DFT results

Np₂O₂Cl₅ (C2/m)
functional: r²SCAN+U
DOS at the Fermi level: 0.10 per eV per atom
bare linear specific-heat coefficient γb: 2.25 mJ/(mol K²)
crystal density: 4.75 g/cm³
DOS at the Fermi level (SOC included): 0.10 per eV per atom

NiHfZr glass (atomic ratio Ni:Hf:Zr = 55:25:20)
functional: DFT-r2SCAN
remark: a learned potential made the glass
DOS at the Fermi level: 0.75 per eV per atom
bare Sommerfeld coefficient: 2.2 ×10⁻⁴ k_B/K per atom

W₅SiB₄ glass
functional: DFT-r2SCAN
remark: a learned potential made the glass
DOS at the Fermi level: 0.37 per eV per atom
bare Sommerfeld coefficient: 1.05 ×10⁻⁴ k_B/K per atom

amorphous W72Ti28
functional: DFT-r2SCAN
remark: a learned potential made the glass; some cells are partly ordered
DOS at the Fermi level: 0.81 per eV per atom
bare Sommerfeld coefficient: 2.3 ×10⁻⁴ k_B/K per atom

Ta₇C₃ glass
functional: DFT-r2SCAN
remark: a learned potential made the glass
DOS at the Fermi level: 0.46 per eV per atom
bare Sommerfeld coefficient: 1.3 ×10⁻⁴ k_B/K per atom

WPN glass (atomic ratio W:P:N = 67:5:28)
functional: DFT-r2SCAN
remark: a learned potential made the glass
DOS at the Fermi level: 0.45 per eV per atom
bare Sommerfeld coefficient: 1.3 ×10⁻⁴ k_B/K per atom

Ag3Ni3PdO8 (C2/m)
functional: r²SCAN+U
DOS at the Fermi level: 0.15 per eV per atom
bare linear specific-heat coefficient γb: 5.4 mJ/(mol K²)
crystal density: 6.58 g/cm³

ErCoSi (Pnma)
functional: DFT-r2SCAN
DOS at the Fermi level: 0.65 per eV per atom
bare linear specific-heat coefficient γb: 4.59 mJ/(mol K²)
crystal density: 8.69 g/cm³
non-4f contribution to the total magnetic moment: 0.00 μB per formula unit